At the r2SCAN meta-GGA level, NiRh4Zn2Sn (space group P4/mmm) shows an unscreened Drude ħω_p of 3.97 eV, a smallest principal Drude plasma energy ħω_p of 3.82 eV, a first (lowest) plasmon energy of 18.45 eV, a plasmonic FOM (−Re ε/Im ε) at 633 nm of 0.06, a solar absorptance of an opaque sample of 41 % and a visible light transmittance of a 10 nm film of 19 %.
At the r2SCAN meta-GGA level, TcMg₂Na₃O₆ (space group C2/m) shows an average technetium spin moment with its induced spin polarisation included of 2 μ_B.
At the HSE06+SOC level, electrons in BaHfSi3O9 (space group P-6c2) shows a thermopower S with 1e+18 carriers/cm³ at 300 K of -432 uV/K, a thermopower S with 1e+19 carriers/cm³ at 300 K of -238 uV/K, a thermopower S with 1e+20 carriers/cm³ at 300 K of -81 uV/K and a thermopower S with 1e+21 carriers/cm³ at 300 K of -63 uV/K.
According to r2SCAN meta-GGA, OsTc (space group P-6m2) has a N(EF) with SOC of 0.70 per eV per atom.